Computed values

r2SCAN+rVV10 run on Pr2Te4O11 (C2/c) finished: cell volume = 1042 Å³, number of formula units Z = 4
r2SCAN+rVV10 run on RbSb2Se4 (No. 2) finished: cell volume (14 atoms) = 418.3 Å³
DFT (r2SCAN) run on In2VAsO8 (Amm2) finished: cell volume = 321.7 Å³, number of atoms in the cell = 24, volume per atom = 13.40 Å³
DFT-PBEsol run on BSb (F-43m) finished: cell volume (Z = 4) = 143.4 Å³
DFT (LDA) run on CdS3Zn2 (No. 156) finished: cell volume = 122.1 Å³, number of atoms in the cell = 6
revTPSS run on ZrW2O8 (P213) finished: cell volume = 794.6 Å³, number of atoms in the cell = 44, volume per atom = 18.06 Å³
DFT (r2SCAN) run on BeGeSe3 (No. 9) finished: cell volume (20 atoms) = 453.2 Å³
PET-OMat-S (machine-learned potential) run on Mo5NbW4 (No. 123) finished: cell volume = 161.6 Å³, number of formula units Z = 1
r2SCAN+rVV10 run on C13H21Cl2FN2Pd (No. 2) finished: cell volume (80 atoms) = 748.8 Å³
OFR2 run on CrV7 (No. 139) finished: cell volume (Z = 2) = 205.1 Å³
rVV10 run on C4H4S2 (P21) finished: cell volume = 275.1 Å³, number of formula units Z = 2
DFT (r2SCAN) run on lithium calcium phosphate (LiCaPO4) (No. 82) finished: cell volume (Z = 2) = 159.5 Å³, volume per atom = 11.39 Å³
DFT-PBEsol run on Bi2Rb3 (No. 15) finished: cell volume (20 atoms) = 900.4 Å³
BEEF-vdW run on AlB3In2P3Sb3 (No. 157) finished: cell volume = 259.1 Å³, number of atoms in the cell = 12
DFT-PBEsol run on AcAgO6Te (No. 149) finished: cell volume (9 atoms) = 133.8 Å³
PET-OMat-S (machine-learned potential) run on CoTi (No. 63) finished: cell volume (Z = 8) = 213.0 Å³, volume per atom = 13.32 Å³
DFT-PBE run on WOCl3 (P42nm) finished: cell volume (20 atoms) = 557.2 Å³
DFT-PBEsol run on As2BaS8Ti (No. 147) finished: cell volume (Z = 1) = 265.7 Å³, volume per atom = 22.14 Å³
PET-OMat-S (machine-learned potential) run on Al4PdZn (No. 97) finished: cell volume = 195.1 Å³, number of formula units Z = 2
rev-vdW-DF2 run on N2SrZn2 (No. 10) finished: cell volume = 75.10 Å³, number of atoms in the cell = 5
mBEEF run on Pd3Si5Zr (No. 44) finished: cell volume = 301.0 Å³, number of formula units Z = 2
DFT (r2SCAN) run on Sc2InSn2 (P4/mbm) finished: cell volume (10 atoms) = 238.6 Å³
r2SCAN+U run on CrLa2O4 (No. 87) finished: cell volume (Z = 4) = 471.5 Å³
DFT-PBEsol run on Ge2HfSi2Ti (No. 22) finished: cell volume = 376.4 Å³, number of formula units Z = 4, volume per atom = 15.68 Å³